First-principles data

When positive charge carriers (holes) in orthorhombic dicalcium germanate (space group No. 70) is calculated with r2SCAN + SOC, the thermopower at 300 K for a doping level of 1e+18 cm⁻³ is 658 uV/K, the thermopower at 300 K for a doping level of 1e+19 cm⁻³ is 460 uV/K, the thermopower at 300 K for a doping level of 1e+20 cm⁻³ is 271 uV/K and the thermopower at 300 K for a doping level of 1e+21 cm⁻³ is 125 uV/K.

We ran HSE06 + SOC on holes in CaNbO2N (space group Pmc21) and found that its thermopower at 300 K for a doping level of 1e+18 cm⁻³ is 605 uV/K, its thermopower at 300 K for a doping level of 1e+19 cm⁻³ is 407 uV/K, its thermopower at 300 K for a doping level of 1e+20 cm⁻³ is 218 uV/K and its thermopower at 300 K for a doping level of 1e+21 cm⁻³ is 70 uV/K.

When n-type carriers in hexagonal tungsten molybdenum selenide W3MoSe8 (space group No. 187) is calculated with HSE06 + SOC, the thermopower at 300 K for a doping level of 1e+18 cm⁻³ is -536 uV/K, the thermopower at 300 K for a doping level of 1e+19 cm⁻³ is -343 uV/K, the thermopower at 300 K for a doping level of 1e+20 cm⁻³ is -171 uV/K and the thermopower at 300 K for a doping level of 1e+21 cm⁻³ is -47 uV/K.

When positive charge carriers (holes) in monoclinic CuBSe2 (space group No. 12) is calculated with r2SCAN + SOC (remark: The undoped crystal's own electrons and holes change the coefficient by 10 μV/K or more up to 10²¹ per cm³ at 300 K, up to 10²¹ at 600 K and up to 10²¹ at 900 K, and the second set's often at heavier doping and lower temperature too. Those values hang on the overlap, and on giving electrons and holes the same relaxation time. r2SCAN can close a real gap), the thermopower at 300 K for a doping level of 1e+18 cm⁻³ is 12 uV/K, the thermopower at 300 K for a doping level of 1e+19 cm⁻³ is 12 uV/K, the thermopower at 300 K for a doping level of 1e+20 cm⁻³ is 13 uV/K and the thermopower at 300 K for a doping level of 1e+21 cm⁻³ is 13 uV/K.

When positive charge carriers (holes) in orthorhombic strontium bismuth oxide Sr2Bi2O5 (space group No. 62) is calculated with HSE06 + SOC, the thermopower at 300 K for a doping level of 1e+18 cm⁻³ is 622 uV/K, the thermopower at 300 K for a doping level of 1e+19 cm⁻³ is 424 uV/K, the thermopower at 300 K for a doping level of 1e+20 cm⁻³ is 227 uV/K and the thermopower at 300 K for a doping level of 1e+21 cm⁻³ is 71 uV/K.

We ran HSE06 + SOC on positive charge carriers (holes) in orthorhombic SnAg2TeS2 (space group No. 44) and found that its thermopower at 300 K for a doping level of 1e+18 cm⁻³ is 456 uV/K, its thermopower at 300 K for a doping level of 1e+19 cm⁻³ is 265 uV/K, its thermopower at 300 K for a doping level of 1e+20 cm⁻³ is 115 uV/K and its thermopower at 300 K for a doping level of 1e+21 cm⁻³ is 40 uV/K.

We ran HSE06 + SOC on n-type carriers in orthorhombic SiSeS (space group No. 46) and found that its thermopower at 300 K for a doping level of 1e+18 cm⁻³ is -522 uV/K, its thermopower at 300 K for a doping level of 1e+19 cm⁻³ is -325 uV/K, its thermopower at 300 K for a doping level of 1e+20 cm⁻³ is -139 uV/K and its thermopower at 300 K for a doping level of 1e+21 cm⁻³ is -35 uV/K.

When n-type carriers in tetragonal Ga3CuAs2Se2 (space group No. 115) is calculated with HSE06 + SOC, the thermopower at 300 K for a doping level of 1e+18 cm⁻³ is -186 uV/K, the thermopower at 300 K for a doping level of 1e+19 cm⁻³ is -59 uV/K and the thermopower at 300 K for a doping level of 1e+20 cm⁻³ is -45 uV/K.

When n-type carriers in thoreaulite (Ta2SnO6) is calculated with r2SCAN + SOC, the thermopower at 300 K for a doping level of 1e+18 cm⁻³ is -717 uV/K, the thermopower at 300 K for a doping level of 1e+19 cm⁻³ is -519 uV/K, the thermopower at 300 K for a doping level of 1e+20 cm⁻³ is -320 uV/K and the thermopower at 300 K for a doping level of 1e+21 cm⁻³ is -121 uV/K.

When positive charge carriers (holes) in monoclinic Y2BaSi3O10 (space group No. 11) is calculated with HSE06 + SOC (remark: The holes are so heavy that they may hop rather than move in bands, which the calculation assumes), the thermopower at 300 K for a doping level of 1e+18 cm⁻³ is 718 uV/K, the thermopower at 300 K for a doping level of 1e+19 cm⁻³ is 519 uV/K, the thermopower at 300 K for a doping level of 1e+20 cm⁻³ is 322 uV/K and the thermopower at 300 K for a doping level of 1e+21 cm⁻³ is 127 uV/K.

When positive charge carriers (holes) in trigonal strontium zincate (space group No. 152) is calculated with HSE06 + SOC, the thermopower at 300 K for a doping level of 1e+18 cm⁻³ is 744 uV/K, the thermopower at 300 K for a doping level of 1e+19 cm⁻³ is 546 uV/K, the thermopower at 300 K for a doping level of 1e+20 cm⁻³ is 351 uV/K and the thermopower at 300 K for a doping level of 1e+21 cm⁻³ is 175 uV/K.

When holes in BaAsF (space group Cmcm) is calculated with r2SCAN + SOC (remark: The undoped crystal's own electrons and holes change the coefficient by 10 μV/K or more up to 10²⁰ per cm³ at 300 K, up to 10²¹ at 600 K and up to 10²¹ at 900 K, and the second set's often at heavier doping and lower temperature too. Those values, of which some even have their sign reversed, hang on the overlap, and on giving electrons and holes the same relaxation time. r2SCAN can close a real gap. HSE06 gives these bands no gap), the thermopower at 300 K for a doping level of 1e+18 cm⁻³ is -2 uV/K, the thermopower at 300 K for a doping level of 1e+19 cm⁻³ is -2 uV/K, the thermopower at 300 K for a doping level of 1e+20 cm⁻³ is 2 uV/K and the thermopower at 300 K for a doping level of 1e+21 cm⁻³ is 2 uV/K.

When holes in PtN2 (space group Pa-3) is calculated with HSE06 + SOC, the thermopower at 300 K for a doping level of 1e+18 cm⁻³ is 533 uV/K, the thermopower at 300 K for a doping level of 1e+19 cm⁻³ is 336 uV/K, the thermopower at 300 K for a doping level of 1e+20 cm⁻³ is 157 uV/K and the thermopower at 300 K for a doping level of 1e+21 cm⁻³ is 61 uV/K.

We ran r2SCAN + SOC on positive charge carriers (holes) in rhombohedral magnesium tungsten oxide Mg3WO6 (space group No. 148) (remark: The holes are so heavy that they may hop rather than move in bands, which the calculation assumes) and found that its thermopower at 300 K for a doping level of 1e+18 cm⁻³ is 783 uV/K, its thermopower at 300 K for a doping level of 1e+19 cm⁻³ is 585 uV/K, its thermopower at 300 K for a doping level of 1e+20 cm⁻³ is 386 uV/K and its thermopower at 300 K for a doping level of 1e+21 cm⁻³ is 181 uV/K.

When electrons in Ba2SrWO6 (space group R-3) is calculated with r2SCAN + SOC, the thermopower at 300 K for a doping level of 1e+18 cm⁻³ is -592 uV/K, the thermopower at 300 K for a doping level of 1e+19 cm⁻³ is -394 uV/K, the thermopower at 300 K for a doping level of 1e+20 cm⁻³ is -205 uV/K and the thermopower at 300 K for a doping level of 1e+21 cm⁻³ is -66 uV/K.

When n-type carriers in trigonal TaAgTeO6 (space group No. 163) is calculated with r2SCAN + SOC (remark: The undoped crystal's own electrons and holes change the coefficient by 10 μV/K or more up to 10¹⁸ per cm³ at 900 K, and the second set's often at heavier doping and lower temperature too. Those values hang on the gap, and on giving electrons and holes the same relaxation time. r2SCAN usually makes a gap too narrow. HSE06 gives these bands a gap of 2.26 eV), the thermopower at 300 K for a doping level of 1e+18 cm⁻³ is -534 uV/K, the thermopower at 300 K for a doping level of 1e+19 cm⁻³ is -339 uV/K, the thermopower at 300 K for a doping level of 1e+20 cm⁻³ is -158 uV/K and the thermopower at 300 K for a doping level of 1e+21 cm⁻³ is -26 uV/K.